Simulation summary

Co3AgCu4 [Cm] (+3.38% [100]/[010] shear strain) was studied in PBEsol+DMFT, where its electronic heat capacity coefficient γ equals 138.56 mJ/(mol K²).

Within PBEsol+DMFT, SrRhZn [P-6m2] is found to have an electronic heat capacity coefficient γ of 2.475 mJ/(mol K²).